formula, space group, method, magnetisation [T]
CsBiCuCl6, C2, r2SCAN+U+rVV10, 0.039